Task: estimate the HSE06 hybrid DFT result for SrMgZn2F8 (space group No. 65).
Answer: calculated band gap 7.25 eV

Task: estimate the r²SCAN+SOC result for CrFeB (space group No. 189).
Answer: orbital moments (spins along c, Fe) 0.031 μB and orbital moments (spins along [120], Cr) 0.003 μB

Task: estimate the r²SCAN+rVV10 result for C8H12N2O3 (space group No. 4).
Answer: formation energy -0.33 eV/atom

Q: What does r²SCAN+rVV10 give for the (0001) surface of SrMg2Bi2 (space group No. 164) (Mg termination above Bi)?
A: The outer atoms move out from slab middle (Mg) is -0.25 Å.

Task: estimate the DFT (PBEsol) result for BeCd3S4 (space group No. 215) (+0.5% equibiaxial strain in (001)) (remark: without LO-TO splitting).
Answer: highest zone-center phonon 473 cm-1

Q: What does r²SCAN-L give for InFeIr2 (space group No. 123) (P4/mmm configuration, 33% heteroatomic pairs)?
A: The density of states within about 0.4 eV of the Fermi level is 0.758 states/eV per atom, the spin polarisation near the Fermi level is 3.55 % and the largest spin moment on one atom is 2.928 μB.

Q: What does r²SCAN with HSE06 band edges give for a chromium atom occupying an aluminum lattice site (Cr(Al)) in Sr5CaAl2O8F2 (space group No. 42)?
A: The transition level above valence band (0/-1) is 4.42 eV, the transition level below conduction band (0/-1) is 1.58 eV, the transition level above valence band (-1/-2) is 5.13 eV and the transition level below conduction band (-1/-2) is 0.87 eV.

Q: What does r²SCAN+rVV10 give for Bi2IrO7 (space group P-1)?
A: The volume is 12.7 Å³/atom.